Simulation summary

crystal; symmetry; functional; formation energy [eV/atom]; measured
TiAuZnGa; Pmmm; PBEsol; -0.4; -
Rb2ZrBr3Cl3; Fmm2; SevenNet-0 (machine-learned potential); -1.9; -
SrZrGe2O7; C2; r²SCAN; -2.7; -
V2O5; P41; r2SCAN+U; -2.3; V2O5 (Pmmn): formation enthalpy -373 kcal/mol (298 K)